At the r2SCAN level, FeCoIr2 [Pmma] shows a cell volume V of 104.2 Å³ and a number of formula units Z of 2.
At the PBE level, ZnZr2 [I4/mmm] shows a cell volume V of 122.5 Å³, a number of formula units Z of 2 and a volume per atom of 20.42 Å³.
At the r²SCAN+rVV10 level, orthorhombic Pd3Cu2Au4Sn [#65] shows a cell volume V of 312.0 Å³, a number of atoms in the cell of 20 and a volume per atom of 15.60 Å³.
At the r²SCAN+rVV10 level, Ti5Te8 [C2/m] shows a cell volume V (26 atoms) of 671.3 Å³ and a volume per atom of 25.82 Å³.
At the MS2 level, L12 Pd3Sn [#221] shows a cell volume V of 63.44 Å³ and a number of formula units Z of 1.
At the B3LYP level, Tl [P63/mmc] shows a cell volume V (2 atoms) of 66.68 Å³ and a volume per atom of 33.34 Å³.
According to PET-MAD-S 1.6 (machine-learned potential), monoclinic HfZr3N4 [#12] has a cell volume V of 192.5 Å³ and a number of formula units Z of 2.
According to TPSS, δ1-MoN has a cell volume V (2 atoms) of 20.39 Å³ and a volume per atom of 10.20 Å³.